Calculations on HfW3C2N2 in Pmm2 with PBEsol yield a volume of the unit cell (8 atoms) of 84.83 Å³.